Computed values

Q: What does a learned potential give for KOs2O6 (Fd-3m)?
A: The height above the crystal of the lowest other structure that a search finds, as a learned potential, and not DFT, relaxes both is -40 meV per atom.